CdGa₂SiO₆ (space group R3, No. 146) by r2SCAN => volume of the unit cell (hexagonal axes) 595.8 Å³, number of atoms in the cell 60, volume per atom 9.930 Å³
W₃Nb (space group Pm3̄m, No. 221) by revPBE => volume of the unit cell (Z = 1) 69.01 Å³, volume per atom 17.25 Å³
MgFePd6 (space group Cmcm) by PET-OMat-S (machine-learned potential) => volume of the unit cell (32 atoms) 482.4 Å³
Cs3As2F9 (space group P-3m1) by r2SCAN => volume of the unit cell (Z = 1) 297.8 Å³
InB₅P₆ (space group Amm2, No. 38) by r²SCAN+rVV10 => volume of the unit cell (24 atoms) 425.7 Å³
Al₇P₂N₃Sb₂ (space group R3m, No. 160) by HSE06 => volume of the unit cell (hexagonal axes) 706.9 Å³, number of atoms in the cell 42
CsCuSe (space group P21/m) by MACE-MPA-0 (machine-learned potential) => volume of the unit cell 225.5 Å³, number of formula units Z 2, volume per atom 37.59 Å³
Sc5CuS8 (space group F-43m) by PET-MAD-S 1.6 (machine-learned potential) => volume of the unit cell 1187 Å³, number of formula units Z 4
ordered Al₁.₅In₀.₅BN₃ (space group P1, No. 1) by PBEsol => volume of the unit cell 112.1 Å³, number of atoms in the cell 12, volume per atom 9.342 Å³
HfZrTa4Mo2C6 (space group Pm) by r2SCAN => volume of the unit cell 174.1 Å³, number of formula units Z 1, volume per atom 12.44 Å³
Li₂Pb (space group Fm3̄m, No. 225) by PBEsol => volume of the unit cell (Z = 4) 283.1 Å³
2H-germanium by GFN1-xTB (tight binding) => volume of the unit cell 97.38 Å³, number of atoms in the cell 4
CeThN2 (space group R-3m) by r2SCAN => volume of the unit cell (hexagonal axes, Z = 6) 407.0 Å³
HfTe (space group I4₁md, No. 109) by SCAN => volume of the unit cell (Z = 4) 183.1 Å³
Ga₂ReO₆ (space group P4₂/mnm, No. 136) by r2SCAN => volume of the unit cell (18 atoms) 184.5 Å³
MgCuAgTiS₄ (space group I4̄, No. 82) by HSE06 => volume of the unit cell 339.3 Å³, number of formula units Z 2
zinc-blende InP (space group F-43m) by MACE-MPA-0 (machine-learned potential) => volume of the unit cell 213.8 Å³, number of atoms in the cell 8, volume per atom 26.72 Å³
gallium-I by PET-OMat-S (machine-learned potential) => volume of the unit cell 162.1 Å³, number of atoms in the cell 8
Li₂Ru₄RhIr (space group P3m1, No. 156) by r2SCAN => volume of the unit cell 108.5 Å³, number of atoms in the cell 8, volume per atom 13.56 Å³
MoN2F5 (space group Immm) by r²SCAN+U+rVV10 => volume of the unit cell (16 atoms) 256.5 Å³
Sr₂CdO₃ (space group I4/mmm, No. 139) by LDA => volume of the unit cell 181.0 Å³, number of formula units Z 2
barium vanadium sulfide (BaVS₃) (space group Cmc2₁, No. 36) by HSE06+D3 => volume of the unit cell 429.4 Å³, number of atoms in the cell 20, volume per atom 21.47 Å³
Li₂CuMn₃O₈ (space group R3̄m, No. 166) by PET-OMat-S (machine-learned potential) => volume of the unit cell (hexagonal axes) 431.1 Å³, number of formula units Z 3
zinc-blende CdSe (space group F-43m) by PET-OMat-S+D3(BJ) (machine-learned potential) => volume of the unit cell 229.6 Å³, number of formula units Z 4, volume per atom 28.70 Å³